Calculated properties

Within HSE06+BSE, PbHfO3 (space group C2/m) is found to have a binding energy of the first direct exciton of 0.429 eV, an E_opt (first bright exciton) of 3.403 eV and a n_BSE(589 nm) of 2.477.
SrF2 (space group P4/nmm) was studied in HSE06+BSE, where its binding energy of the first direct exciton equals 1.349 eV, its E_opt (first bright exciton) equals 7.423 eV and its n_BSE(589 nm) equals 1.583. As measured, SrF2 (Fm-3m) has a refractive index of 1.44.
C6H2B2Cl2Se4 (space group P-1) (under an applied pressure of 2 GPa) was studied in G0W0+BSE, where its binding energy of the first direct exciton equals 0.786 eV, its E_opt (first bright exciton) equals 3.609 eV and its n_BSE(589 nm) equals 2.128.
Within HSE06+BSE, Na3CrH6 (space group C2/m) (under biaxial strain of -1% in the (001) plane) is found to have a binding energy of the first direct exciton of 2.681 eV, an E_opt (first bright exciton) of 3.828 eV and a strong optical absorption onset E_onset at 10 μm⁻¹ of 3.700 eV.